[r2SCAN] alpha-dimagnesium diphosphate (P21/c, #14): conventional cell volume (Z = 4) = 478.5 Å³
[PBEsol] Ba5Sb2OSe (P4/mmm, #123): conventional cell volume (Z = 1) = 322.3 Å³
[r2SCAN] Mg3Al4C4S (P63/mmc): conventional cell volume = 297.8 Å³, number of formula units Z = 2
[HSE06] dizinc stannate (Imma, #74): conventional cell volume (56 atoms) = 655.9 Å³
[MACE-MPA-0 (machine-learned potential)] YNbSe4 (C2/c, #15): conventional cell volume (Z = 4) = 605.2 Å³, volume per atom = 25.22 Å³
[SevenNet-0 (machine-learned potential)] SrSc2HfO6 (R32, #155): conventional cell volume (hexagonal axes) = 388.0 Å³, number of formula units Z = 3
[r2SCAN] spinel magnesium scandium sulfide: conventional cell volume (Z = 8) = 1212 Å³
[r2SCAN] CaF2-type iron disilicide: conventional cell volume (12 atoms) = 154.8 Å³
[r2SCAN] CuGe3As4 (Pmn21, #31): conventional cell volume = 358.9 Å³, number of atoms in the cell = 16
[mBEEF] BiMoN2 (R-3m, #166): conventional cell volume (hexagonal axes) = 168.9 Å³, number of atoms in the cell = 12, volume per atom = 14.07 Å³
[r2SCAN] indium orthotantalate (Cmmm, #65): conventional cell volume (Z = 2) = 148.3 Å³, volume per atom = 12.35 Å³
[PBEsol] Ba3SnO5 (I4/mcm, #140): conventional cell volume (36 atoms) = 645.5 Å³, volume per atom = 17.93 Å³